Simulation summary

At the r2SCAN+U+rVV10 level, the Ca2Mo3O8 (010) surface [P-1] shows a surface energy of 1.07 J/m². At the r2SCAN level, the W3Al2Si4 (20-1) surface [C2] shows a surface energy of 2.25 J/m². At the MS-B86bl level, the NbRuAu (100) surface [Cmcm] (9.2 Å thick layer) (remark: doubtful: it includes the strain energy of another functional's geometry) shows a surface energy of 2.18 J/m². According to PBEsol, the NbNi8 (211) surface [I4/mmm] has a surface energy of 2.76 J/m². At the PBEsol level, the (010) surface of CsVSSe2 [P-1] (19.7 Å film) shows a surface energy of 0.29 J/m². According to PBEsol, the SrLaCu2As2 (11-20) surface [P-3m1] (6.2 Å thick layer) has a surface energy of 1.16 J/m². At the r2SCAN+U level, the MgFeGaO4 (013) surface [Imma] shows a surface energy of 1.55 J/m². According to r2SCAN, the Y2Rh2In (001) surface [Immm] (outermost layer Y, subsurface Rh2In) has a surface energy of 1.29 J/m². According to r2SCAN, the CoNi (01-12) surface [R-3m] has a surface energy of 2.23 J/m². At the r2SCAN level, the (10-10) surface of Zr3Ti2Si3 [P63/mcm] shows a surface energy of 2.19 J/m². At the r2SCAN level, the HfGeI6 (2-1-19) surface [R3] shows a surface energy of 0.08 J/m². According to r2SCAN+rVV10, the (10-11) surface of LiBe3NOF8 [R3] (remark: may be polar) has a surface energy of 0.34 J/m². According to r2SCAN, the (210) surface of Nb2B [P42/mnm] has a surface energy of 2.34 J/m². According to r2SCAN, the GaTiSbO6 (100) surface [P42nm] has a surface energy of 1.20 J/m². According to r2SCAN, the Sc4Ni2IrCu (0001) surface [R-3m] (outermost layer half a layer of Cu, subsurface Sc) has a surface energy of 1.49 J/m². According to r2SCAN, the BaPt3 (01-18) surface [R-3m] has a surface energy of 1.12 J/m². At the r2SCAN level, the Cs2VOF5 (100) surface [I4mm] (6.2 Å thick layer) shows a surface energy of 0.15 J/m². At the r2SCAN level, the (001) surface of CaYO2(O2) [Cm] (remark: may be polar) shows a surface energy of 0.62 J/m². According to r2SCAN, the TlSr2BiO6 (111) surface [C2/m] has a surface energy of 0.92 J/m². At the r2SCAN level, the tetragonal zinc orthotitanate (001) surface shows a surface energy of 1.07 J/m². According to r2SCAN, the monoclinic lanthanum niobate (010) surface has a surface energy of 0.70 J/m². According to HSE06, the (11-20) surface of FrZnAs [P-6m2] (6.4 Å film) has a surface energy of 0.28 J/m². At the r2SCAN level, the (10-14) surface of NaInO2 [R-3m] (ending in O over NaIn) shows a surface energy of 0.79 J/m². According to r2SCAN, the Zr2O (011) surface [Pnnm] has a surface energy of 1.75 J/m². At the r2SCAN level, the ordered Hf0.5Zr0.5Se1.5S0.5 (11-20) surface [P3m1] shows a surface energy of 0.72 J/m². At the SG4 level, the (11-20) surface of CaMgAu4In2 [R-3m] (11.9 Å film) (remark: doubtful: it includes the strain energy of another functional's geometry) shows a surface energy of 0.87 J/m². According to PBEsol, a (001)-oriented surface of zirconium silicon sulfide (ZrSiS) [P4/nmm] has a surface energy of 0.46 J/m². At the r2SCAN+rVV10 level, the ordered Hg0.5Cd0.5Po (110) surface [Pnma] (remark: perhaps lowered by a distortion) shows a surface energy of 0.33 J/m². According to HSE06, the Mg7In2 (11-20) surface [P-31m] (11.0 Å thick layer) (remark: doubtful: it includes the strain energy of another functional's geometry) has a surface energy of 0.68 J/m². At the r2SCAN level, the Eu3InO (210) surface [Pm-3m] shows a surface energy of 0.84 J/m². According to r2SCAN, the CsTe4 (10-2) surface [P21/c] has a surface energy of 0.13 J/m². According to r2SCAN+D4, the W2Si3As3SeS3 (10-17) surface [R3] (remark: may be polar) has a surface energy of 0.88 J/m².